{"formula": "AgPd4Te8", "sg": "F-43m", "xc": "r2SCAN+rVV10", "minimum palladium–tellurium bond distance d_min [Å]": 2.68, "minimum silver–tellurium bond distance d_min [Å]": 2.70}
{"formula": "monoclinic BaPt(AsO₄)₂", "sg": "No. 12", "xc": "r2SCAN", "minimum arsenic–oxygen bond distance d_min [Å]": 1.66, "minimum platinum–oxygen bond distance d_min [Å]": 1.99, "minimum barium–oxygen bond distance d_min [Å]": 2.76}
{"formula": "orthorhombic Ta₄CoC₂", "sg": "No. 63", "xc": "r2SCAN", "minimum tantalum–carbon bond distance d_min [Å]": 2.17, "minimum tantalum–cobalt bond distance d_min [Å]": 2.48}
{"formula": "rhombohedral K₃Na₃ScCl₈", "sg": "No. 166", "xc": "r2SCAN+rVV10", "minimum scandium–chlorine bond distance d_min [Å]": 2.64, "minimum sodium–chlorine bond distance d_min [Å]": 2.81, "minimum potassium–chlorine bond distance d_min [Å]": 3.05}